Calculated properties

With r²SCAN+rVV10, we obtain for Fm-3m Au(111) on Pnma LaAsTe(001) (remark: this method failed a lab check: work of separation) a work of separation of 1.31 J/m². With r²SCAN+rVV10, we obtain for the trigonal zirconium disulfide (0001)/cubic rubidium sulfide (110) interface, lattice match 3 a work of separation of 0.409 J/m², a shortest distance across of 3.31 Å and an interface dipole of 1.98 eV. With r²SCAN+rVV10, we obtain for the tetragonal molybdenum disilicide (110)/tetragonal bismuth oxytelluride (101) interface, lattice match 2 (remark: this method failed a lab check: work of separation) a work of separation of 1.00 J/m². Calculations on the orthorhombic molybdenum diphosphide (010)/monoclinic arsenic telluride (100) interface with r²SCAN+rVV10 (remark: this method failed a lab check: work of separation) yield a work of separation of 0.33 J/m². Calculations on the cubic tantalum(111)/rhombohedral alumina(0001) interface with r²SCAN+rVV10 (remark: this method failed a lab check: work of separation) yield a work of separation of 3.49 J/m². Calculations on RuAl(110) on NaCl(001) (rock salt structure) with r²SCAN+rVV10 (remark: this method failed a lab check: a work of adhesion's change between two substrates) yield a work of separation of 0.44 J/m², a work of adhesion (at most twice the metal's surface energy) of 0.44 J/m² and a contact angle of 147 degrees. Calculations on Fd-3m ZrW2(111) on P63/mmc Ti2AlC(0001) with r²SCAN+rVV10 yield a work of separation of 5.88 J/m², a shortest distance across of 2.80 Å and a contact potential of 0.31 eV. With r²SCAN+rVV10, we obtain for the orthorhombic calcium stannate (010)/cubic silicon(110) interface a work of separation of 2.38 J/m², a shortest distance across of 1.65 Å and an interface dipole of -0.884 eV. With r²SCAN+rVV10, we obtain for Zn(0001) on Nb2O5(111) (B-type pentoxide structure) (remark: this method failed a lab check: a work of adhesion's change between two substrates) a work of separation of 0.48 J/m², a work of adhesion (at most twice the metal's surface energy) of 0.48 J/m² and a contact angle of 99 degrees. With r²SCAN+rVV10, we obtain for the hexagonal beryllium oxide (10-10)/hexagonal barium aluminate (10-10) interface, lattice match 2 a work of separation of 1.77 J/m², a shortest distance across of 1.62 Å and an interface dipole of 2.33 eV. Calculations on the trigonal hafnium disulfide (0001)/rhombohedral KErTe2(10-14) interface with r²SCAN+rVV10 yield a work of separation of 0.280 J/m², a shortest distance across of 3.39 Å and an interface dipole of 0.384 eV. With r²SCAN+rVV10, we obtain for the cobalt aluminide (110)–Co2Si-type dinickel silicide (100) interface a work of separation of 3.72 J/m², a work of adhesion (at most twice the metal's surface energy) of 3.72 J/m², a contact angle of 67 degrees and a spacing of 1.72 Å. Calculations on the orthorhombic nickel monosilicide (111)/cubic dititanium carbide (100) interface with r²SCAN+rVV10 yield a work of separation of 3.46 J/m², a shortest distance across of 1.85 Å and a contact potential of 0.65 eV. Calculations on the cubic tantalum(110)/orthorhombic cobalt digermanide (201) interface with r²SCAN+rVV10 yield a work of separation of 4.14 J/m², a shortest distance across of 2.48 Å and a contact potential of 0.27 eV. Calculations on the hexagonal tantalum disilicide (10-10)/hexagonal ruthenium(10-11) interface, lattice match 3 with r²SCAN+rVV10 yield a work of separation of 5.05 J/m², a shortest distance across of 2.29 Å and a contact potential of -0.622 eV. With r²SCAN+rVV10, we obtain for P-6m2 MoC(10-10) on Fm-3m PbS(100) (remark: this method failed a lab check: work of separation) a work of separation of 1.18 J/m². Calculations on the cubic palladium diarsenide (111)/hexagonal chromium aluminum carbide (0001) interface with r²SCAN+rVV10 yield a work of separation of 3.64 J/m², a shortest distance across of 2.30 Å and a contact potential of 0.161 eV. With r²SCAN+rVV10, we obtain for the hexagonal potassium antimonide (0001)/hexagonal molybdenum diselenide (0001) interface a work of separation of 0.40 J/m², a shortest distance across of 3.33 Å and an interface dipole of -2.14 eV. Calculations on the orthorhombic lithium triborate (100)/rhombohedral Ba3W2O9(01-12) interface with r²SCAN+rVV10 yield a work of separation of 0.64 J/m², a shortest distance across of 1.52 Å and an interface dipole of 1.25 eV. With r²SCAN+rVV10, we obtain for the cubic aluminum(110)/cubic potassium oxide (111) interface (remark: this method failed a lab check: work of separation) a work of separation of 0.419 J/m². Calculations on P63/mmc Ti3Al(0001) on R-3m PdCoO2(0001) with r²SCAN+rVV10 yield a work of separation of 6.65 J/m², a shortest distance across of 2.58 Å and a contact potential of -0.125 eV. With r²SCAN+rVV10, we obtain for P63/mcm Hf5Si3(10-10) on C2/m Pt3Si(10-1) a work of separation of 4.94 J/m², a shortest distance across of 2.34 Å and a contact potential of -1.56 eV. Calculations on the cubic tantalum carbide (100)/orthorhombic zirconia(100) interface with r²SCAN+rVV10 (remark: this method failed a lab check: work of separation) yield a work of separation of 2.06 J/m². Calculations on the hexagonal BaAg5(0001)/rhombohedral SmSI(0001) interface with r²SCAN+rVV10 (remark: this method failed a lab check: work of separation) yield a work of separation of 0.36 J/m². With r²SCAN+rVV10, we obtain for P-3m1 PtS2(0001) on Fm-3m BaSe(100) a work of separation of 0.40 J/m², a shortest distance across of 3.31 Å and an interface dipole of 0.88 eV. With r²SCAN+rVV10, we obtain for P63/m Ti3Se4(10-10) on R-3c GaF3(10-14) (remark: this method failed a lab check: work of separation) a work of separation of 1.36 J/m². Calculations on the trigonal magnesium bromide (0001)/cubic sodium sulfide (111) interface with r²SCAN+rVV10 yield a work of separation of 0.165 J/m², a shortest distance across of 3.05 Å and an interface dipole of -0.153 eV. With r²SCAN+rVV10, we obtain for the tetragonal potassium azide (100)/titanium dioxide (100) (P42/mnm) interface, lattice match 2 a work of separation of 0.335 J/m², a shortest distance across of 2.23 Å and an interface dipole of -0.744 eV. Calculations on the hexagonal Ta2GaC(0001)/trigonal zirconium disulfide (0001) interface with r²SCAN+rVV10 (remark: this method failed a lab check: work of separation) yield a work of separation of 2.14 J/m². Calculations on the tetragonal MgAs4(103)/cubic Cu3VS4(110) interface with r²SCAN+rVV10 yield a work of separation of 0.81 J/m², a shortest distance across of 2.30 Å and an interface dipole of 0.36 eV. With r²SCAN+rVV10, we obtain for the titanium disilicide (010) (Cmcm)/cubic magnesium ditelluride (100) interface (remark: this method failed a lab check: work of separation) a work of separation of 1.28 J/m².